Simulation summary

* monoclinic As<sub>2</sub>Se<sub>3</sub> (space group P2<sub>1</sub>/c, #14), Ni<sub>i</sub>, in the growth limit that most favours this defect: r2SCAN+rVV10 with HSE06 band edges (remark: further charges may be stable) formation energy (charge +3, Fermi level at VBM) 0.01 eV, formation energy (charge +2, Fermi level at VBM) -0.24 eV, formation energy (charge +1, Fermi level at VBM) 0.25 eV, formation energy (charge 0, Fermi level at VBM) 0.99 eV
* NiAs-type MgTe (space group P6<sub>3</sub>/mmc, #194), Mg<sub>i</sub>, in the growth limit that most favours this defect: r2SCAN+rVV10 with HSE06 band edges (remark: further charges may be stable) formation energy (charge +2, Fermi level at VBM) -1.00 eV, formation energy (charge +1, Fermi level at VBM) 0.46 eV, formation energy (charge 0, Fermi level at VBM) 1.95 eV
* LaAlO<sub>3</sub> (space group Cmcm, #63), F<sub>O</sub>, Wyckoff site 8f, x = 0, y = 0.31, z = 0.09, optimal growth conditions for forming this defect: r2SCAN with HSE06 band edges (remark: further charges may be stable) formation energy (charge +1, Fermi level at VBM) -3.84 eV, formation energy (charge -1, Fermi level at VBM) 6.62 eV
* orthorhombic perovskite LaInO<sub>3</sub>, In<sub>La</sub>, in the growth limit that most favours this defect: r2SCAN with HSE06 band edges formation energy (charge -1, Fermi level at VBM) 4.70 eV, formation energy (charge -2, Fermi level at VBM) 8.09 eV
* luzonite-type In<sub>0.25</sub>Ga<sub>0.75</sub>As, Ga<sub>In</sub>, in the growth limit that most favours this defect: r2SCAN+rVV10 with HSE06 band edges (remark: Its formation energy is below zero at every Fermi level, so either the crystal takes up this defect in bulk, or a competing phase that would limit it isn't listed) formation energy (charge 0, Fermi level at VBM) -0.16 eV
* Y<sub>3</sub>ScO<sub>6</sub> (space group Ia-3, #206), O<sub>i</sub>, in the growth limit that most favours this defect: r2SCAN with HSE06 band edges formation energy (charge +2, Fermi level at VBM) 2.31 eV, formation energy (charge +1, Fermi level at VBM) 2.00 eV, formation energy (charge 0, Fermi level at VBM) 1.93 eV, formation energy (charge -1, Fermi level at VBM) 3.90 eV, formation energy (charge -2, Fermi level at VBM) 5.64 eV
* LaBiCu<sub>2</sub>O<sub>2</sub>S<sub>2</sub> (space group P4mm, #99), V<sub>Cu</sub>, in the growth limit that most favours this defect: r2SCAN with HSE06 band edges formation energy (charge 0, Fermi level at VBM) 0.99 eV, formation energy (charge -1, Fermi level at VBM) 1.01 eV
* Hf<sub>3</sub>O<sub>3</sub>N<sub>2</sub> (space group Cm, #8), S<sub>N</sub>, 2a site (0.62, 0, 0.69), most favorable growth conditions for the defect: r2SCAN with HSE06 band edges formation energy (charge 0, Fermi level at VBM) 3.65 eV, formation energy (charge -1, Fermi level at VBM) 7.74 eV, formation energy (charge -2, Fermi level at VBM) 11.36 eV, formation energy (charge -3, Fermi level at VBM) 15.86 eV
* SiP<sub>2</sub>O<sub>7</sub> (space group P6<sub>3</sub>/m, #176), Cl<sub>O</sub>, 12i, frac. coords. 0.06 0.33 0.09, growth conditions minimizing the defect's E<sub>form</sub>: r2SCAN with HSE06 band edges formation energy (charge +1, Fermi level at VBM) -1.55 eV, formation energy (charge 0, Fermi level at VBM) 3.80 eV, formation energy (charge -1, Fermi level at VBM) 8.06 eV
* ordered Cd<sub>0.8</sub>Zn<sub>0.2</sub>S (space group R3m, #160), V<sub>S</sub>, 3a site (0, 0, 0.45), most favorable growth conditions for the defect: r2SCAN with HSE06 band edges (remark: further charges may be stable) formation energy (charge +2, Fermi level at VBM) -1.46 eV, formation energy (charge 0, Fermi level at VBM) 1.67 eV
* rhombohedral Al<sub>4</sub>C<sub>3</sub>, H<sub>i</sub>, in the growth limit that most favours this defect: r2SCAN with HSE06 band edges formation energy (charge +1, Fermi level at VBM) 0.28 eV, formation energy (charge -1, Fermi level at VBM) 3.17 eV
* Ba<sub>2</sub>TmNbO<sub>6</sub> (space group Fm-3m, #225), Zr<sub>Tm</sub>, in the growth limit that most favours this defect: r2SCAN with HSE06 band edges (remark: further charges may be stable) formation energy (charge +1, Fermi level at VBM) -4.04 eV